RhNa₂O₂F in P3̄m1
functional: r2SCAN
formation energy: -1.88 eV/atom

AuCa₂Sb in Fm3̄m
functional: r2SCAN
formation energy: -1.02 eV/atom

CuLi₂Ge in P6₃/mmc
functional: rev-vdW-DF2
formation energy: -0.27 eV/atom

ZrCu₂Bi₂O₄Se₂ in I4/mmm
functional: r2SCAN
formation energy: -1.49 eV/atom

Fe₃Ge₂Si in P6/mmm
functional: r2SCAN
formation energy: -0.01 eV/atom

YNaK₂Cl₆ in P2₁/c
functional: r2SCAN+rVV10
formation energy: -2.48 eV/atom

Si2C3H6 in Fd-3m
functional: HSE06
formation energy: -0.19 eV/atom

CsCu4Cl7 in Pmn21
functional: r2SCAN+U+rVV10
formation energy: -1.01 eV/atom

Ga₂Fr₂P₂O in C2/m
functional: PBEsol
formation energy: -0.81 eV/atom

TaFeLiS₃ in P3m1
functional: r2SCAN+rVV10
formation energy: -1.08 eV/atom

Nb2Ru2BiAs in Pm
functional: r2SCAN
formation energy: -0.35 eV/atom

Ta₂NiBa₃O₉ in P3̄m1
functional: r2SCAN+U
formation energy: -3.14 eV/atom

SeBr₂ in Fd3̄m
functional: r2SCAN+rVV10
formation energy: 0.10 eV/atom

ScLuH₂Br₄ in P6̄m2, 1 + 1 superlattice
functional: LDA
remark: doubtful: it includes the strain energy of another functional's geometry
formation energy: -1.72 eV/atom

Y3Au4Si4 in Immm
functional: r2SCAN
formation energy: -0.79 eV/atom

TaVSe₄ in P2/c
functional: PBEsol
formation energy: -0.65 eV/atom

CoHF₃ in P2₁/c
functional: r2SCAN+U
formation energy: -2.05 eV/atom

PaK₃Ge₂O₈ in P3̄m1
functional: r2SCAN
formation energy: -2.40 eV/atom

Ga₂ZnPt₂K in P4/nmm
functional: r2SCAN+rVV10
formation energy: -0.46 eV/atom

Rh₄TiHfMg₂ in P4/mmm
functional: r2SCAN
formation energy: -0.86 eV/atom

Bi2NiF8 in C2/m
functional: r2SCAN+U+rVV10
formation energy: -2.44 eV/atom

C₁₆H₁₂NiO₁₂ in P1̄
functional: r2SCAN+rVV10
formation energy: -0.67 eV/atom

PdHgRb₂Br₆ in I4/mmm
functional: r2SCAN+rVV10
formation energy: -1.09 eV/atom

Pd₅CaSi₃ in Pnma
functional: r2SCAN
formation energy: -0.78 eV/atom

V₂Ba₅O₄S₈ in Cmce
functional: r2SCAN
formation energy: -2.23 eV/atom

EuBaF₄ in I4₁/amd
functional: r2SCAN
formation energy: -4.12 eV/atom

GaAu₂CuSc₄ in R3̄m
functional: r2SCAN
formation energy: -0.66 eV/atom

PdSrGe₂ in R3̄m
functional: r2SCAN
formation energy: -0.65 eV/atom

DyCa₃Sb₃ in Cc
functional: r2SCAN+rVV10
formation energy: -1.29 eV/atom

AlY₆Te₂ in P6̄2m
functional: LDA
remark: doubtful: it includes the strain energy of another functional's geometry
formation energy: -0.73 eV/atom

AuPtLaAg in R3m
functional: LDA
remark: doubtful: it includes the strain energy of another functional's geometry
formation energy: -0.55 eV/atom

Ta3AlC2 in P63/mmc
functional: r2SCAN
formation energy: -0.65 eV/atom